| Formula | Space group | Theory | net magnetisation per formula unit [μ_B] |
|---|---|---|---|
| SnHgCs2Te4 | C2/c, no. 15 | r2SCAN+rVV10 | 0.00 |